{"formula": "MgSc2O4", "sg": "R3m", "xc": "DFT-PBE", "calculated density [g cm⁻³]": 3.40, "energy relative to competing phases [meV/atom]": 103, "E_coh [eV/atom]": 6.37}